Crystal; Space group; System; Functional; Remark; r2SCAN+U direction-averaged lattice thermal conductivity κL at 300 K [W m-1 K-1]; Minimum over directions of the lattice thermal conductivity κl at 300 K from Boltzmann transport using r2SCAN with a Hubbard U correction [W m-1 K-1]; Lattice thermal conductivity anisotropy κ_max/κ_min at 300 K (r2SCAN+U, BTE)
orthorhombic strontium copper platinum oxide (SrCuPt2O6); Cmmm; temperature: 300; Boltzmann equation in r2SCAN+U; without scattering by spins; 34.5; 23.10; 2.20